| crystal | space group | functional | separation of the n-type and p-type Fermi-level pinning energies [eV] |
|---|---|---|---|
| In3GaO6 | R-3 | derived from HSE06, and from the study of doping limits (r2SCAN, against HSE06's band edges) | 3.66 |